r2SCAN gives the amorphous Ti0.6Si0.4O2–4H-SiC interface (remark: a learned potential made the glass) an insulator density of 2.701 g/cm³ and an insulator's optical permittivity of 3.243.
r²SCAN+rVV10 predicts that C5H11IN2OS [P-1, no. 2] has an elastic constant (C11) of 22.2 GPa, an elastic constant (C12) of 10.4 GPa, an elastic constant (C13) of 12.6 GPa, an elastic constant (C22) of 17.6 GPa, an elastic constant (C23) of 10.1 GPa and an elastic constant (C33) of 13.7 GPa.
SCAN predicts that spinel zinc thiochromite [Fd-3m, no. 227] has a spin moment of Cr of 2.70 μB.
r2SCAN gives Cu4Nb4TaSi4 [I4/m, no. 87] a volume of 14 Å³ per atom.
r2SCAN predicts that MgSbS2I [C2/m, no. 12] has a formation energy of -0.9 eV per atom.
r²SCAN+rVV10 predicts that I41/a CaWO4(112) on Fd-3m Si(111), fit 2 has a shortest distance across of 1.75 Å.
r2SCAN gives Pd4Y3 [R-3, no. 148] an electron phonon coupling lambda of 0.23, a three lowest branches share of lambda of 25 %, a superconducting temperature of 0.00 K, a superconducting temperature anisotropic of 0.00 K, a Sommerfeld coefficient with phonon enhancement of 7.5 mJ/(K² mol of formula units) and a states of both spins at Fermi level of 0.37 per eV per atom.
r²SCAN+rVV10 predicts that YTeS [Immm, no. 71] has a states at the Fermi level of 0.13 per eV per atom.
PBEsol predicts that MoNb2Hf [Immm, no. 71] has a density of states within about 0.2 eV of the Fermi level of 1.099 states/eV per atom, a mean Fermi velocity of 4.292 10⁵ m/s, a shear modulus (Hill average) of 57.37 GPa, a Young's modulus (Hill average) of 155.1 GPa, a Drude plasma energy (mean over directions) of 6.245 eV and a resistivity times mean free path, ρλ (mean over directions) of 6.698 10⁻¹⁶ Ω m².
HSE06 gives ZnPd5P [P4/mmm, no. 123] a lowest optical phonon at the zone centre (negative if imaginary) of 76.30 cm⁻¹.
r2SCAN predicts that spinel Al5CuS8 has a static dielectric constant of 11.
r2SCAN predicts that Mg2Fr3F7 [I4/mmm, no. 139] has a formation energy of -3.3 eV per atom.
r2SCAN predicts that Pt9Co2 [P-3m1, no. 164] has a net magnetic moment of 0.0 μB per atom.
r2SCAN gives Al24Pt9Er4 [P-1, no. 2] (remark: metallic, and in good metals electrons carry most of the heat) a bulk over shear modulus of 1.57, a longitudinal sound speed of 5.55 km/s, a transverse sound speed of 3.25 km/s, a mean sound speed of 3.61 km/s, a Debye temperature of 419 K and a minimum lattice thermal conductivity of 1.0 W/(m K).
r²SCAN+rVV10 shifted to the HSE06 gap predicts that YbFrCl3 [Pm-3m, no. 221] has an onset of direct absorption at 10 per μm of 3.60 eV, a direct absorption at 589 nm of 0.00 per μm and an efficiency of an ideal solar cell 0.5 μm thick by direct absorption of 2.4 %.
r2SCAN predicts that Cu2Mg2Ca3As4 [P-3m1, no. 164] (at 600 K) has a frequency below which heat is carried (50%) of 66 cm-1 and a frequency below which heat is carried (90%) of 130 cm-1.
r2SCAN gives In2NaF7 [Cmmm, no. 65] a formation energy of -2.8 eV per atom.
r2SCAN gives Y2NiAl8 [P4/mmm] (remark: metallic, and in good metals electrons carry most of the heat) a bulk over shear modulus of 1.26, a longitudinal sound speed of 7.01 km/s, a transverse sound speed of 4.35 km/s, a mean sound speed of 4.80 km/s, a Debye temperature of 546 K and a minimum lattice thermal conductivity of 1.3 W/(m K).
r²SCAN+U+rVV10 gives NpCuNaBr6 [P-31c, no. 163] an energy above hull of 22 meV/atom and a density of 5.07 g/cm³.
r²SCAN + spin-orbit coupling gives holes in Sr3GeS4 [Pmn21] a highest power factor over relaxation time (300 K) of 7.5 ×10¹⁰ W/(m K² s), a highest power factor over relaxation time (600 K) of 15 ×10¹⁰ W/(m K² s) and a highest power factor over relaxation time (900 K) of 21 ×10¹⁰ W/(m K² s).
r²SCAN+U+rVV10 predicts that the (111) surface of cesium hexachlorotungstate(V) [C2/c, no. 15] (Cl termination above Cl, Cl, Cl and Cs) has a tensile surface stress averaged over directions of 0.1 N/m.
r²SCAN+U gives CuNi2F6 [C2/m] a nearest neighbours (Cu–F) of 1.90 Å and a nearest neighbours (Ni–F) of 1.96 Å.
r²SCAN+rVV10 shifted to the HSE06 gap gives C8H6N2O3 [P2_1/c, no. 14] a refractive index at long wavelengths of 1.91, an electronic permittivity of 3.65, a refractive index at 589 nm of 2.02, a birefringence at long wavelengths of 0.565, a birefringence at 589 nm of 0.689 and a Abbe number of 8.1.
r²SCAN+rVV10 predicts that the V_{Ba}⁰ defect in BaP2 [P2_1/c, no. 14] (site 2a at 0 0 0, Ba-rich) has a formation energy of 4.2 eV.